Calculated properties

| Crystal | Symmetry | Theory | Remark | Result |
|---|---|---|---|---|
| CaZnNH | P3m1 | DFT-r2SCAN | - | unit-cell volume (Z = 1) 50.76 Å³; volume per atom 12.69 Å³ |
| LiB | P6₃/mmc | SOGGA | - | unit-cell volume (4 atoms) 42.21 Å³; volume per atom 10.55 Å³ |
| Y₆GaAlN₈ | P3m1 | MACE-MPA-0 (machine-learned potential) | - | unit-cell volume 255.8 Å³; number of atoms in the cell 16; volume per atom 15.99 Å³ |
| AgC₄N₃ | Ima2 | SevenNet-0+D3(BJ) (machine-learned potential) | doubtful: it relaxed to a cell whose proportions differ from the given one's by over 8% | unit-cell volume (Z = 4) 479.2 Å³ |
| NaSnAs | R3m | rMS-RPBEl | doubtful: the cell isn't fully relaxed | unit-cell volume (hexagonal axes, Z = 3) 255.2 Å³; volume per atom 28.35 Å³ |
| KBi(CO3)2 | R-3 | DFT-r2SCAN | - | unit-cell volume (hexagonal axes) 442.5 Å³; number of formula units Z 3 |
| wurtzite ZnTe | P63mc | DFT-PBEsol | - | unit-cell volume 111.0 Å³; number of atoms in the cell 4 |
| LiAgSb₂O₄ | Pm | vdW-DF2 | - | unit-cell volume (8 atoms) 140.5 Å³ |